{"compound": "Ga₂S₅", "space_group": "C2/m", "method": "r²SCAN+D4", "unit cell volume [Å³]": 297.8, "number of atoms in the cell": 14}
{"compound": "BaLiN", "space_group": "Pnma", "method": "PET-OMAD-S+D3(BJ) (machine-learned potential)", "volume of the conventional unit cell (Z = 4) [Å³]": 206.5, "volume per atom [Å³]": 17.21}
{"compound": "CsO", "space_group": "P6₃/mmc", "method": "SCAN", "cell volume (8 atoms) [Å³]": 200.7}
{"compound": "4H-Si", "space_group": "P63/mmc", "method": "r2SCAN", "cell volume (8 atoms) [Å³]": 160.8}
{"compound": "spinel Mg₂GeO₄", "method": "r2SCAN", "volume of the conventional unit cell [Å³]": 559.9, "number of formula units Z": 8}
{"compound": "Sr3Zn6Al3PbGe2", "space_group": "Fmm2", "method": "r2SCAN", "conventional cell volume [Å³]": 1284, "number of formula units Z": 4}
{"compound": "Cd₂RuC₆N₆", "space_group": "P-31m", "method": "r2SCAN", "unit-cell volume [Å³]": 231.6, "number of atoms in the cell": 15, "volume per atom [Å³]": 15.44}
{"compound": "Ge₄SiC", "space_group": "P3m1", "method": "r2SCAN", "cell volume [Å³]": 111.0, "number of atoms in the cell": 6}